Simulation summary

Q: What does DFT (PBEsol) give for Ba3TiZr2O9 (P-3m1, trigonal)?
A: The volume of the conventional unit cell is 207.9 Å³ and the number of formula units Z is 1.

Q: What does GFN1-xTB (tight binding) give for SiSn (P3m1, trigonal)?
A: The volume of the conventional unit cell is 163.4 Å³ and the number of formula units Z is 3.

Task: estimate the DFT (r2SCAN) result for NaLi2Ac3Sb3H3 (R3, rhombohedral).
Answer: volume of the conventional unit cell (hexagonal axes, Z = 3) 794.0 Å³

Task: estimate the r2SCAN+rVV10 result for Ag3I2Br (I4/mmm, tetragonal).
Answer: volume of the conventional unit cell (Z = 2) 318.7 Å³ and volume per atom 26.56 Å³

Q: What does DFT (PBE) give for RuNi5Cu (P-6m2, hexagonal)?
A: The volume of the conventional unit cell is 162.7 Å³ and the number of formula units Z is 2.

Q: What does DFT (PBEsol) give for SrC2N2Te2 (C2/c)?
A: The volume of the conventional unit cell is 644.5 Å³ and the number of formula units Z is 4.

Task: estimate the DFT (r2SCAN) result for Mn9Co8CuAl18 (C2/m, monoclinic).
Answer: volume of the conventional unit cell (72 atoms) 904.3 Å³ and volume per atom 12.56 Å³

Task: estimate the DFT (PBEsol) result for Sr2LaCu (P4mm, tetragonal).
Answer: volume of the conventional unit cell (Z = 1) 139.8 Å³ and volume per atom 34.96 Å³

Q: What does MACE-MPA-0 (machine-learned potential) give for InGaScAlO6 (Cm)?
A: The volume of the conventional unit cell is 243.9 Å³ and the number of formula units Z is 2.

Task: estimate the DFT (r2SCAN) result for Ag4OBrI (I4mm, tetragonal).
Answer: volume of the conventional unit cell 301.8 Å³, number of formula units Z 2 and volume per atom 21.56 Å³

Q: What does rev-vdW-DF2 give for AlB2N3 (P-6m2)?
A: The volume of the conventional unit cell (Z = 2) is 128.0 Å³.

Task: estimate the PET-OMAD-S+D3(BJ) (machine-learned potential) result for LiAlSe2 (I-42d).
Answer: volume of the conventional unit cell 350.6 Å³ and number of atoms in the cell 16

Task: estimate the DFT (r2SCAN) result for zinc blende MnSe.
Answer: volume of the conventional unit cell (8 atoms) 199.3 Å³ and volume per atom 24.91 Å³

Task: estimate the DFT (r2SCAN) result for Hf2GeSi (Amm2, orthorhombic).
Answer: volume of the conventional unit cell 139.4 Å³ and number of formula units Z 2

Q: What does DFT (r2SCAN) give for AuBiOSe (Cmme, orthorhombic)?
A: The volume of the conventional unit cell (Z = 4) is 314.5 Å³ and the volume per atom is 19.66 Å³.

Task: estimate the DFT (PBE) result for TiCrO4 (Cmmm, orthorhombic).
Answer: volume of the conventional unit cell (12 atoms) 122.8 Å³

Q: What does SevenNet-0 (machine-learned potential) give for Cd3SSe2 (P3m1, trigonal)?
A: The volume of the conventional unit cell (6 atoms) is 172.2 Å³.

Q: What does PET-OMat-S (machine-learned potential) give for TaVC2 (R-3m, rhombohedral)?
A: The volume of the conventional unit cell (hexagonal axes, Z = 3) is 122.3 Å³ and the volume per atom is 10.19 Å³.

Q: What does DFT-LDA give for In2CN (P4/mmm, tetragonal)?
A: The volume of the conventional unit cell (4 atoms) is 50.69 Å³ and the volume per atom is 12.67 Å³.

Task: estimate the AM05+SOC result for LaPtTe (P-6m2, hexagonal).
Answer: volume of the conventional unit cell 73.14 Å³ and number of atoms in the cell 3

Task: estimate the DFT (PBEsol) result for HfZrMg10 (C2/m).
Answer: volume of the conventional unit cell 522.5 Å³, number of atoms in the cell 24 and volume per atom 21.77 Å³

Task: estimate the EAM (force field) result for PdCu3Au (Cm).
Answer: volume of the conventional unit cell 136.0 Å³ and number of formula units Z 2

Task: estimate the DFT (PBEsol) result for Al4Ga2PN5 (C2, monoclinic).
Answer: volume of the conventional unit cell (Z = 2) 241.3 Å³

Task: estimate the Stillinger-Weber (force field) result for Cd6S3Se2Te (Cm).
Answer: volume of the conventional unit cell (24 atoms) 652.1 Å³ and volume per atom 27.17 Å³

Task: estimate the DFT (PBEsol) result for TiCrC2 (R-3m).
Answer: volume of the conventional unit cell (hexagonal axes, Z = 3) 107.3 Å³

Task: estimate the DFT (r2SCAN) result for Ca4Cu8SiGeAs6 (I-42m, tetragonal).
Answer: volume of the conventional unit cell (40 atoms) 690.1 Å³

Task: estimate the DFT (PBE) result for BaFe4Cu5Sn4 (I4/mcm, tetragonal).
Answer: volume of the conventional unit cell (56 atoms) 963.2 Å³

Q: What does DFT (PBEsol) give for Sc2PSb (C2/m, monoclinic)?
A: The volume of the conventional unit cell is 168.1 Å³ and the number of atoms in the cell is 8.

Q: What does r2SCAN+U give for Y2Cu2O5 (Pna21)?
A: The volume of the conventional unit cell (36 atoms) is 472.0 Å³.

Q: What does DFT (r2SCAN) give for Mg2PtRhCu4 (I4/mmm, tetragonal)?
A: The volume of the conventional unit cell (Z = 2) is 214.2 Å³ and the volume per atom is 13.39 Å³.

Q: What does DFT (PBEsol) give for CdGa2SnAs4 (I-42m, tetragonal)?
A: The volume of the conventional unit cell (Z = 2) is 403.4 Å³.

Q: What does r2SCAN+D3(BJ) give for Sr4CaO5 (I4/m)?
A: The volume of the conventional unit cell is 326.1 Å³ and the number of formula units Z is 2.